Calculated properties

ErAu2 on AlGaSb2(001) by r2SCAN with HSE06 band edges (remark: this method failed its lab check; 4f levels left out) → electron barrier height 0.23 eV, hole barrier height 0.61 eV
ScPtZn [Cmcm] by r2SCAN meta-GGA → G 54 GPa, Young's modulus E 142 GPa
Ba$_4$BiAsO [No. 107] by r2SCAN+rVV10 and r2SCAN (remark: signs depend on the cell's orientation) → piezoelectric matrix element d$_{15}$ (strain-charge form) 4.7 pC/N, piezoelectric matrix element d$_{31}$ (strain-charge form) -1.9 pC/N, piezoelectric matrix element d$_{33}$ (strain-charge form) 6.1 pC/N
Tl$_3$HfF$_7$ [No. 160] by r2SCAN meta-GGA → fluorine 2p occupation number per atom 5.6, occupied F 2p band centre relative to the VBM -2.75 eV
hexagonal TaB$_2$ (10$\bar{1}$2) on trigonal Se (10$\bar{1}$0) by r2SCAN+rVV10 → shortest nearest-neighbor distance across the interface 1.99 Å, interface dipole barrier -0.49 eV
C$_{11}$H$_{10}$N$_2$O$_5$S [No. 2] by r2SCAN+rVV10 → carbon 2p occupation number per atom 2.7, occupied C 2p band centre relative to the VBM -4.79 eV, hydrogen 1s occupation number per atom 0.7, occupied H 1s band centre relative to the VBM -5.30 eV, oxygen 2p occupation number per atom 4.5, occupied O 2p band centre relative to the VBM -4.10 eV
CaMg2La [Fm-3m] by r2SCAN meta-GGA → DOS within ~0.2 eV of E$_F$ 0.858 states/eV per atom, mean magnitude of the group velocity on the Fermi surface 3.859 10⁵ m/s
Pd$_8$Ga [No. 139] by r2SCAN meta-GGA → avg. Im ε$_{inter}$ for λ from 800 to 2500 nm 42
MnIn$_2$SbO$_8$ [No. 65] by r2SCAN+U → mean atomic volume 11.8 Å³ per atom
Ti$_4$Co$_7$Ge$_6$ [No. 229] by r2SCAN meta-GGA → interband ε$_2$ at 0.5 eV 19, interband ε$_2$ at 0.75 eV 27, interband ε$_2$ at 1 eV 31, interband ε$_2$ at 1.25 eV 42, interband ε$_2$ at 1.5 eV 35, interband ε$_2$ at 2 eV 26
GdBi$_2$O$_4$Cl [No. 123] by r2SCAN meta-GGA → Pugh's ratio B/G 1.98, longitudinal sound velocity v$_L$ 3.93 km/s, transverse wave speed c$_T$ 2.16 km/s, average speed of sound 2.41 km/s, Debye temperature (Θ$_D$) 278 K, theoretical minimum κ$_L$ 0.69 W/mK
monoclinic HfO2 [P21/c], S on O's site next to interstitial F by r2SCAN meta-GGA (remark: S_O–F_i can rearrange into a lower defect; F_i can rearrange into a lower defect) → E$_b$ (S$_\text{O}^{2+}$ + F$_\text{i}^{-}$ ⇌ (S$_\text{O}$-F$_\text{i}$)$^{+}$, positive = bound) 1.91 eV, E$_b$ (S$_\text{O}^{0}$ + F$_\text{i}^{-}$ ⇌ (S$_\text{O}$-F$_\text{i}$)$^{-}$, positive = bound) 0.47 eV
NiPSe3 [C2/m] by r2SCAN+rVV10 and PBEsol+U → high-frequency relative permittivity 10.6, ionic contribution to the dielectric constant 1.13, refraction index 3.26, birefringence Δn 1.193, normal-incidence reflectivity from ε$_∞$ 0.282, electronic part of the polarisability (α$_{el}$) 19.6 Å³ per formula unit
Na$_2$PdH$_2$ [No. 139] by HSE06 with spin–orbit coupling → σ$_a$/τ (undoped, 300 K) 62 ×10¹⁸ per Ω m s, σ$_a$/τ (undoped, 600 K) 66 ×10¹⁸ per Ω m s, σ$_a$/τ (undoped, 900 K) 74 ×10¹⁸ per Ω m s, undoped electrical conductivity over relaxation time along the c axis at 300 K 4.5 ×10¹⁸ per Ω m s, undoped electrical conductivity over relaxation time along the c axis at 600 K 4.5 ×10¹⁸ per Ω m s, undoped electrical conductivity over relaxation time along the c axis at 900 K 4.7 ×10¹⁸ per Ω m s
kyawthuite (bismuth antimonate) by r2SCAN meta-GGA → formation energy from the elements -1.45 eV/atom
RuPdAl$_2$ [No. 123] by r2SCAN meta-GGA → ruthenium 4d occupation number per atom 7.7, Ru 4d-band center vs. E$_F$ (occupied states) -2.78 eV, palladium 4d occupation number per atom 9.3, Pd 4d-band center vs. E$_F$ (occupied states) -4.62 eV, aluminum 3p occupation number per atom 2.1, Al 3p-band center vs. E$_F$ (occupied states) -4.61 eV
Al$_3$Sc (111) deposited on Ti-terminated PbTiO$_3$ (100) by r2SCAN+rVV10 (remark: this method failed its lab check) → interface separation energy 1.34 J/m^2, effective work of adhesion min(W$_{sep}$, 2γ_metal) 1.34 J/m^2, Young's contact angle 96 °
Sr$_7$Al$_3$N$_2$ [No. 65] by r2SCAN meta-GGA → density 3.42 g/cm3
Na$_3$Bi(AsO$_4$)(BO$_3$) [No. 11] by r2SCAN meta-GGA → formation energy from the elements -1.89 eV/atom
MgSnSb2 [I-42d], Fe on Sn's site by HSE06 hybrid DFT → charge-state transition level (-/2-) referenced to the VBM 0.76 eV, charge-state transition level (-/2-) under the CBM 0.26 eV
C10H10BCl3CuF4N2S2 [P-1] by HSE06 hybrid DFT → computed bandgap energy 3.00 eV
K$_2$PaUS$_6$ [No. 123] by r2SCAN+rVV10 → K-site V$_{zz}$ 0.066 ×10²¹ V/m², (V$_{xx}$ − V$_{yy}$)/V$_{zz}$ at the K site 0.96, magnitude of e²qQ/h at the K site 0.097 MHz, highest ν$_{NQR}$(K) 0.055 MHz
Cd4Te3Se [P-43m], electrons by HSE06 with spin–orbit coupling → Seebeck coefficient (1e+18 cm⁻³ doping, 300 K) -206 μV K⁻¹, Seebeck coefficient (1e+19 cm⁻³ doping, 300 K) -68 μV K⁻¹
AlB2P2As [Imm2] by LDA+SOC (remark: doubtful: the gap is so narrow that the bands may be crossed or inverted) → computed bandgap energy 0.14 eV
B2 WMo by r2SCAN meta-GGA → electronic density of states N(E$_F$) with SO coupling 0.43 per eV per atom
Ag2Mn3(P2O7)2 [P-1] by r2SCAN+U shifted to the HSE06 gap → absorption threshold for vertical transitions at α = 1 μm⁻¹ 4.61 eV, computed E$_{onset}$ − E$_g$ 1.14 eV, absorption threshold for vertical transitions at α = 10 μm⁻¹ 6.61 eV, direct-transition absorption coefficient α(589 nm) 0.00 per μm, photovoltaic efficiency limit of a 0.5 μm film from direct optical transitions 0.1 %
Y$_2$TaNbN$_4$O$_2$ [No. 6] by LAK (remark: doubtful: it includes the strain energy of another functional's geometry) → formation energy from the elements -2.13 eV/atom
MgPtF6 [R-3], holes by HSE06 with spin–orbit coupling (remark: The holes are so heavy that they may hop rather than move in bands, which the calculation assumes) → peak relaxation-time-normalized power factor at 300 K 7.8 ×10¹⁰ W/(m K² s), peak relaxation-time-normalized power factor at 600 K 5.5 ×10¹⁰ W/(m K² s), peak relaxation-time-normalized power factor at 900 K 4.0 ×10¹⁰ W/(m K² s)
Ca$_3$Cr$_3$N$_5$ [No. 2], at a temperature of 300 K by r2SCAN meta-GGA → wavenumber below which vibrational modes carry 50% of the heat current 58 cm^-1, wavenumber below which vibrational modes carry 90% of the heat current 186 cm^-1
Ti$_2$FeRhSb$_2$ [No. 160], (10$\bar{1}$1) surface, Sb termination above Ti and Fe by r2SCAN meta-GGA → work function φ 4.39 eV
Cu2AlBSe4 [I-4], Si on Al's site by r2SCAN with HSE06 band edges → ZPL energy for hole capture by the -1 charge state 1.48 eV, structural relaxation energy after a defect of charge -1 captures a hole 0.35 eV, PL peak position for radiative hole capture by the -1 charge state 1.13 eV, photoluminescence linewidth at 300 K for recombination of a valence-band hole with the defect in charge state -1 0.33 eV
Ga$_{0.8125}$In$_{0.1875}$P–GaP$_{0.4375}$As$_{0.5625}$ heterointerface, pseudomorphic on GaAs(001) by HSE06 with spin–orbit coupling → CBO (GaP0.4375As0.5625 relative to Ga0.8125In0.1875P) 0.0546 eV, VBO (Ga0.8125In0.1875P relative to GaP0.4375As0.5625) -0.231 eV, computed bandgap of Ga0.8125In0.1875P 1.85 eV, computed bandgap of GaP0.4375As0.5625 1.67 eV